First-principles data

r²SCAN with HSE06 band edges run on tetragonal InPS4 (space group No. 82), missing S atom (v_S) (remark: further charges may be stable) finished: zero-phonon line (ZPL) for hole capture at q = -1 = 2.38 eV, reorganization energy for hole capture by the q = -1 defect = 0.72 eV, mean phonon energy of the q → q + 1 hole-capture transition with q = -1 = 25 meV, lower bound on the Huang–Rhys factor S for hole capture in charge state -1 = 28.5, classical energy barrier for hole capture by multiphonon emission at charge -1 = 0.95 eV, peak emission energy Eem for hole capture at charge -1 (if radiative) = 1.66 eV
mBEEF run on TiHfCN (space group I-4m2) finished: E_form = -1.44 eV/atom
r2SCAN meta-GGA run on delta-tungsten mononitride, dilute W-site Sr (Sr_W) finished: enthalpy of solution at saturation = 1.78 eV, ΔV on adding the solute = 9.8 Å³ per solute atom
r2SCAN meta-GGA run on SrAu2SnS4 (space group C2221), (011) surface finished: E_vac − E_VBM = 5.88 eV
r2SCAN meta-GGA run on tetragonal TaVRu (space group No. 107) finished: normalized volume derivative of the magnetic moment, (V/M)(dM/dV) = 7.36, K = 240 GPa
r2SCAN meta-GGA run on tetragonal AgInSiS4 (space group No. 82) finished: high-frequency relative permittivity = 5.49
r²SCAN+rVV10 and r²SCAN run on orthorhombic KAg2TaSe4 (space group No. 40) finished: frequency ω of the strongest infrared-active mode = 262 cm^-1, absolute infrared intensity of the most intense band = 100 km/mol, sum of infrared (IR) band intensities = 515 km/mol, wavenumber of the highest-lying longitudinal polar phonon = 284 cm^-1
r2SCAN meta-GGA run on tetragonal La3Co2Si2N3 (space group No. 139) finished: E_form = -1.21 eV/atom
r2SCAN meta-GGA run on orthorhombic InAl3P3As (space group No. 25), pressurized to 3 GPa finished: static εr = 10.1
HSE06+SOC run on hexagonal SrYSi4N7 (space group No. 186), conduction electrons finished: absolute Seebeck coefficient S(T = 900 K) at doping level N = 1e+18 cm⁻³ = -603 μV/K, absolute Seebeck coefficient S(T = 900 K) at doping level N = 1e+19 cm⁻³ = -407 μV/K, absolute Seebeck coefficient S(T = 900 K) at doping level N = 1e+20 cm⁻³ = -229 μV/K, absolute Seebeck coefficient S(T = 900 K) at doping level N = 1e+21 cm⁻³ = -97 μV/K
r²SCAN+rVV10 run on monoclinic thallium tetrachloroaurate (space group No. 15) finished: K0 = 19 GPa
r2SCAN meta-GGA run on SrPd4SbP2 (space group P4/mmm) finished: volume = 18.4 Å^3/atom